Simulation summary

When Zn5Ga2 [I4/mmm] is calculated with r2SCAN, the zz component of the Ga electric-field-gradient tensor in its principal axis system is 1.99 ×10²¹ V/m², the gallium electric field gradient (EFG) asymmetry parameter is 0.00, the Ga NQCC (absolute value) is 8.22 MHz and the highest-frequency Ga NQR line is 4.11 MHz. We ran PET-OMat-S (machine-learned potential) on Al$_{2}$BeSiAs$_{4}$ [I$\bar{4}$2m] and found that its frequency of the lowest Γ-point optical mode (negative values denote imaginary frequencies) is 108.1 1/cm. When the (001) face of InTa$_{4}$Se$_{4}$S$_{4}$ [F$\bar{4}$3m] (15.6 Å film) is calculated with HSE06 (remark: doubtful: it includes the strain energy of another functional's geometry), the E$_{surf}$ is 0.21 J m⁻². We ran PBEsol on Pb$_{2}$Li$_{2}$Se$_{3}$ [C2/m] and found that its polycrystalline transverse sound velocity is 1.546 km s⁻¹ and its Debye temperature from elastic constants is 175.3 K. When Ni$_{4}$As$_{3}$SeS$_{4}$ [R3] is calculated with r2SCAN, the mean net atomic charge of Ni from Bader analysis is 0.47 e, the mean net atomic charge of As from Bader analysis is 0.22 e, the mean net atomic charge of Se from Bader analysis is -0.14 e and the mean net atomic charge of S from Bader analysis is -0.60 e. We ran r2SCAN on HfSc$_{2}$S$_{5}$ [Cmcm] and found that its C44 is 30.3 GPa, its C55 is 34.8 GPa and its C66 is 17.0 GPa. We ran r2SCAN on BeCoZr [Pnma] and found that its shear modulus of elasticity is 59 GPa and its tensile modulus is 154 GPa. We ran r2SCAN on Al$_{3}$FeTa$_{2}$ [P6$_{3}$/mmc] and found that its ε$_{2}$ at 0.5 eV excluding the intraband (Drude) term is 63, its ε$_{2}$ at 0.75 eV excluding the intraband (Drude) term is 47, its ε$_{2}$ at 1 eV excluding the intraband (Drude) term is 36, its ε$_{2}$ at 1.25 eV excluding the intraband (Drude) term is 35, its ε$_{2}$ at 1.5 eV excluding the intraband (Drude) term is 25 and its ε$_{2}$ at 2 eV excluding the intraband (Drude) term is 22.